According to PBEsol+DMFT, Lu3Ru2In (space group P4/mmm) has an electronic heat capacity coefficient γ of 8.274 mJ/(mol K²).
At the PBEsol+DMFT level, Fe2Co4CGe2 (101) (space group I4/mmm) (8.3 Å film) shows an electronic heat capacity coefficient γ of 93.87 mJ/(mol K²).
At the PBEsol+DMFT level, WMoO5 (space group Amm2) (at 2 GPa) shows an electronic heat capacity coefficient γ of 8.785 mJ/(mol K²).
At the PBEsol+DMFT level, Ni2CuSn (space group P4/mmm) shows an electronic heat capacity coefficient γ of 7.056 mJ/(mol K²).
At the PBEsol+DMFT level, Co2Cu2Al (space group I4/mmm) shows an electronic heat capacity coefficient γ of 27.625 mJ/(mol K²).
At the PBEsol+DMFT level, Ti3Pt (space group Pm-3m) shows an electronic heat capacity coefficient γ of 17.424 mJ/(mol K²).
At the PBEsol+DMFT level, Ta3Ni2 (space group I4/mmm) shows an electronic heat capacity coefficient γ of 9.205 mJ/(mol K²).
According to PBEsol+DMFT, a thin film exposing the (0001) face of NbAu4 (about 12 Å thick ({111} on the underlying cubic axes)) has an electronic heat capacity coefficient γ of 6.435 mJ/(mol K²).
At the PBEsol+DMFT level, NbSnS3Se (space group Ima2) shows an electronic heat capacity coefficient γ of 8.298 mJ/(mol K²).
According to PBEsol+DMFT, TiZrIn (space group I4mm) has an electronic heat capacity coefficient γ of 6.366 mJ/(mol K²).
According to PBEsol+DMFT, Co2Sn3 (space group R-3c) has an electronic heat capacity coefficient γ of 16.185 mJ/(mol K²).
At the PBEsol+DMFT level, La4Fe2AlGaC2 (space group I4/mmm) shows an electronic heat capacity coefficient γ of 32.69 mJ/(mol K²).
According to PBEsol+DMFT, the (101) surface of Ti4CoBi2 (space group I4/mcm) (6.5 Å film) has an electronic heat capacity coefficient γ of 28.126 mJ/(mol K²).
At the PBEsol+DMFT level, hexagonal dichromium nitride (Cr2N) (+3% uniaxial strain along [1-100]) shows an electronic heat capacity coefficient γ of 12.072 mJ/(mol K²).
According to PBEsol+DMFT, a sheet of Ni2AsSe2 (space group P63/mmc) (2 layers) has an electronic heat capacity coefficient γ of 7.275 mJ/(mol K²).
At the PBEsol+DMFT level, MoAgCl6 (space group R-3) (+1% uniaxial strain along [1-100]) shows an electronic heat capacity coefficient γ of 40.992 mJ/(mol K²).
According to PBEsol+DMFT, LaRuNiAs2 (100) (space group P4/nmm) (6.4 Å film) has an electronic heat capacity coefficient γ of 10.080 mJ/(mol K²).
According to PBEsol+DMFT, CsCl-type RhGa (110) (4.2 Å film) has an electronic heat capacity coefficient γ of 3.268 mJ/(mol K²).
At the PBEsol+DMFT level, Ba3TcO6 (space group C2/m) shows an electronic heat capacity coefficient γ of 38.29 mJ/(mol K²).
According to PBEsol+DMFT, V2Mn3Al (space group Cmmm) has an electronic heat capacity coefficient γ of 49.806 mJ/(mol K²).
At the PBEsol+DMFT level, TiIr2Ge (space group Fm-3m) shows an electronic heat capacity coefficient γ of 16.908 mJ/(mol K²).
At the PBEsol+DMFT level, MoAuSe4 (space group P2/m) shows an electronic heat capacity coefficient γ of 9.084 mJ/(mol K²).
According to PBEsol+DMFT, Hf3TiGe2 (space group Fmm2) has an electronic heat capacity coefficient γ of 7.542 mJ/(mol K²).
At the PBEsol+DMFT level, CaRhFeAsP (space group Imm2) (+1.5% shear strain between [010] and [001]) shows an electronic heat capacity coefficient γ of 8.180 mJ/(mol K²).